Task: estimate the r2SCAN meta-GGA result for GaIrLaO$_6$ in P$\bar{3}$1c.
Answer: unit cell volume (Z = 2) 238.7 Å³

Q: What does r2SCAN meta-GGA give for Mo in Im-3m?
A: The unit cell volume (2 atoms) is 31.41 Å³ and the volume per atom is 15.70 Å³.

Q: What does GGA-PBEsol give for BaBiNa in P$\bar{6}$2m?
A: The cell volume is 323.8 Å³ and the number of formula units Z is 3.

Task: estimate the r2SCAN meta-GGA result for HfO$_6$SnTi in P4$_2$nm.
Answer: cell volume V (18 atoms) 210.4 Å³

Task: estimate the r²SCAN+U result for O$_{10}$Re$_2$Ti$_3$ in P4$_2$/mnm.
Answer: unit cell volume (30 atoms) 321.9 Å³

Task: estimate the MACE-MPA-0 (machine-learned potential) result for NiTi$_2$ in Fm$\bar{3}$m.
Answer: volume of the unit cell (Z = 4) 194.7 Å³

Task: estimate the GGA-PBEsol result for Al$_2$HfNi$_2$Pd$_2$Ti in Pmn2$_1$.
Answer: unit cell volume 228.2 Å³ and number of atoms in the cell 16

Task: estimate the optB88-vdW result for antifluorite magnesium stannide in Fm$\bar{3}$m.
Answer: volume of the unit cell (12 atoms) 315.3 Å³